Calculated properties

Ti2Pd3In2 (R-3m, rhombohedral) by DFT-r2SCAN -> position of the reflectivity dip 450 nm, reflectance at the dip 45 %
Ti4Nb2Mo (P-1) by DFT-r2SCAN -> position of the reflectivity dip 450 nm, reflectance at the dip 51 %